Simulation summary

In$_7$As$_3$Sb$_4$ in R3, #146
functional: PET-MAD-S 1.6 (machine-learned potential)
unit cell volume (hexagonal axes, Z = 3): 1343 Å³
volume per atom: 31.96 Å³

HfSi6 in Pmma
functional: r²SCAN
unit cell volume (Z = 2): 247.1 Å³

Ta2TiGe2Si4 in C222
functional: PET-MAD-S 1.6 (machine-learned potential)
unit cell volume: 264.4 Å³
number of formula units Z: 2
volume per atom: 14.69 Å³

Ti$_2$InN in R3m, #160
functional: OFR2
unit cell volume (hexagonal axes, 12 atoms): 169.6 Å³

NaZnBi$_6$ in C2/m, #12
functional: r²SCAN
unit cell volume (Z = 8): 2103 Å³

Zr$_4$PdPt$_3$Ge$_4$ in Pm, #6
functional: PBEsol
unit cell volume: 201.3 Å³
number of formula units Z: 1

Ag$_2$CdVTe$_4$ in I$\bar{4}$2m, #121
functional: PBEsol
unit cell volume (16 atoms): 487.8 Å³

Li$_4$SnSe$_4$ in Pnma, #62
functional: r²SCAN+rVV10
unit cell volume (Z = 4): 812.2 Å³

CuAu-ordered Ga$_2$AsSb
functional: r²SCAN
unit cell volume: 103.1 Å³
number of formula units Z: 1
volume per atom: 25.78 Å³

Co$_4$NiAu in P4/mmm, #123
functional: MACE-MPA-0 (machine-learned potential)
unit cell volume: 73.90 Å³
number of atoms in the cell: 6
volume per atom: 12.32 Å³

La$_3$YO$_4$F$_4$ in P$\bar{4}$3m, #215
functional: r²SCAN
unit cell volume: 181.0 Å³
number of atoms in the cell: 12

cinnabar CdTe
functional: AM05
unit cell volume: 185.2 Å³
number of atoms in the cell: 6

PtNi$_3$Si$_4$ in Pm, #6
functional: PET-OMat-S (machine-learned potential)
unit cell volume (Z = 1): 103.7 Å³

Cs$_3$ZnCl$_5$ in I4/mcm, #140
functional: SevenNet-l3i5+D3(BJ) (machine-learned potential)
unit cell volume: 1227 Å³
number of formula units Z: 4

cubic Laves phase EuAl$_2$
functional: PBEsol
unit cell volume (24 atoms): 502.1 Å³

SrAgZnGa in Cm, #8
functional: vdW-DF2
unit cell volume: 212.7 Å³
number of atoms in the cell: 8

CsTlBi$_2$O$_4$ in C2, #5
functional: MACE-MPA-0 (machine-learned potential)
unit cell volume: 425.2 Å³
number of atoms in the cell: 16

Pb2SeTe in Imma
functional: GFN1-xTB (tight binding)
unit cell volume: 899.2 Å³
number of formula units Z: 8
volume per atom: 28.10 Å³

ordered InSe$_{0.5}$S$_{0.5}$ in P$\bar{6}$m2, #187
functional: PET-MAD-S 1.6+D3(BJ) (machine-learned potential)
unit cell volume: 221.3 Å³
number of atoms in the cell: 8

3R-WS$_2$
functional: GFN1-xTB (tight binding)
remark: doubtful: it relaxed to a cell whose proportions differ from the given one's by over 8%
unit cell volume (hexagonal axes, Z = 3): 152.5 Å³

Pb7Bi4Se13 in C2/m
functional: r²SCANh
unit cell volume: 1426 Å³
number of atoms in the cell: 48

ordered Hf$_{0.5}$Ti$_{0.5}$N in P6$_3$/mmc, #194
functional: r²SCAN
unit cell volume (8 atoms): 84.24 Å³

NaCl-type AgI
functional: r²SCAN
unit cell volume (Z = 4): 229.6 Å³

Sr$_2$MgBi$_2$ in Ibam, #72
functional: PBE
unit cell volume: 725.8 Å³
number of formula units Z: 4